Simulation summary

Calculations on diffusion of interstitial vanadium in rutile tin(IV) oxide (net charge +4, unpaired electrons: 1) with HSE (remark: this method missed its lab check) yield a barrier height for migration in the [0 0 1] direction of 0.63 eV.
With RPA+ on HSE06's orbitals, we obtain for diffusion of interstitial tungsten in zincblende boron nitride (doubly positive) (remark: r2SCAN's value in the smaller cell, where this and the later corrections are taken, differs from the larger cell's by 0.29 eV; this method missed its lab check) a migration energy Em for 3D transport of 2.09 eV.
Calculations on Cl migration by the interstitial mechanism in TiO2 (anatase, charge +1) with RPA+ on r²SCAN's orbitals (remark: this method missed its lab check) yield an energy barrier for diffusion within the (0 0 1) plane of 1.13 eV.
With HSE, we obtain for diffusion of interstitial nitrogen in zincblende gallium monoarsenide (net charge 0, unpaired electrons: 1) a migration energy Em for 3D transport of 1.27 eV.